Computed values

crystal & symmetry & functional & result \\
\hline
monoclinic WMo$_{3}$SeTe$_{7}$ & No. 6 & rev-vdW-DF2 & unit-cell volume 301.1 Å³; number of atoms in the cell 12; volume per atom 25.10 Å³ \\
orthorhombic CoNi$_{3}$Cu$_{2}$Sn$_{2}$ & No. 69 & HSE & unit cell volume (32 atoms) 413.4 Å³; volume per atom 12.92 Å³ \\
orthorhombic Mg$_{2}$Y$_{2}$Cu & No. 72 & r²SCAN & conventional cell volume (20 atoms) 483.4 Å³ \\
hexagonal HfNiAl & No. 189 & r²SCAN+rVV10 & conventional cell volume (Z = 3) 137.8 Å³ \\
orthorhombic SrCaZnSi$_{3}$ & No. 69 & r²SCAN & unit cell volume 1055 Å³; number of atoms in the cell 48; volume per atom 21.97 Å³ \\
rhombohedral Ba$_{3}$P$_{2}$Se$_{8}$ & No. 166 & r²SCAN & conventional cell volume (hexagonal axes, Z = 3) 1152 Å³; volume per atom 29.54 Å³ \\
tetragonal Y$_{2}$CoPdC & No. 123 & r²SCAN & cell volume V (5 atoms) 88.70 Å³ \\
orthorhombic RbFe$_{12}$Co$_{14}$Ga$_{4}$ & No. 63 & r²SCAN & volume of the conventional unit cell 1676 Å³; number of formula units Z 4 \\